Ba4Sb2O (001) on a BaTe3 (001) substrate by r2SCAN+rVV10 => work of separation 0.692 J m⁻², shortest interfacial contact distance 2.86 Å, interface dipole -1.21 eV
Li2Se (111) on a CaCN2 (01-12) substrate by r2SCAN+rVV10 => work of separation 0.62 J m⁻², shortest interfacial contact distance 2.01 Å, interface dipole 0.14 eV
perovskite CaSnO3 (001) on a hexagonal Si3N4 (10-10) substrate by r2SCAN+rVV10 => work of separation 1.99 J m⁻², shortest interfacial contact distance 1.66 Å, interface dipole -1.98 eV
Ag3PO4 (110) on an AlSb (110) substrate by r2SCAN+rVV10 => work of separation 1.73 J m⁻², shortest interfacial contact distance 1.74 Å, interface dipole 0.000564 eV
P42/mnm MoO2(100) on Cmcm Sr2Ta2O7(010) by r2SCAN+rVV10 (remark: this method failed a lab check: work of separation) => work of separation 0.30 J m⁻²
Cs2ZrCl6 (110) on a NaO (10-10) substrate by r2SCAN+rVV10 => work of separation 0.837 J m⁻², shortest interfacial contact distance 2.04 Å, interface dipole 2.12 eV
MoN (10-10) on a CuS2 (100) substrate by r2SCAN+rVV10 => work of separation 1.89 J m⁻², shortest interfacial contact distance 1.72 Å, ΔΦ (film relative to the substrate) -1.00 eV
P6/mmm LaCu2(0001) on I-42d AgAlTe2(101) by r2SCAN+rVV10 (remark: this method failed a lab check: work of separation) => work of separation 1.40 J m⁻²